Ti3Ir2NiInAl2 [Amm2] | PBEsol | unit cell volume (Z = 2): 271.1 Å³
ordered Nb2Se1.5S1.5 [Pm, No. 6] | r2SCAN | unit cell volume: 194.6 Å³ | number of atoms in the cell: 10